orthorhombic AlZr₄C₂ [Cmcm, #63]; r²SCAN; number of electrons in occupied 4d states per Zr atom: 2.9; Zr 4d-band center vs. E_F (occupied states): -2.13 eV; number of electrons in occupied 3p states per Al atom: 2.4; Al 3p-band center vs. E_F (occupied states): -1.80 eV; number of electrons in occupied 2p states per C atom: 3.3; C 2p-band center vs. E_F (occupied states): -2.79 eV